Simulation summary

Formula	Symmetry	System	Functional	Remark	Result
PdO2	P-3m1	-	DFT (LDA)	doubtful: it relaxed to a cell whose proportions differ from the given one's by over 8%	C13 36.74 GPa; C33 49.91 GPa; C44 23.30 GPa; Poisson's ratio νH in the Hill approximation 0.241
orthorhombic magnesium silicon nitride	-	native N interstitial, at the defect's most favorable μ limit	r2SCAN with HSE06 band edges	further charges may be stable	energy of formation for net charge +2 with the electron chemical potential at the VBM 3.12 eV; energy of formation for net charge +1 with the electron chemical potential at the VBM 4.03 eV; energy of formation for net charge 0 with the electron chemical potential at the VBM 5.60 eV; energy of formation for net charge -1 with the electron chemical potential at the VBM 8.11 eV; energy of formation for net charge -2 with the electron chemical potential at the VBM 13.94 eV; energy of formation for net charge -3 with the electron chemical potential at the VBM 18.39 eV
monoclinic sodium metathioantimonite	C2/c, monoclinic	(1 1 0) surface, terminated by Na over S	DFT (r2SCAN)	-	out-of-plane displacement of outer sodium atoms (positive away from the slab centre) -0.29 angstrom
Ti4InSnC2	P-6m2	-	SCAN	-	volume 14.8 Å³/atom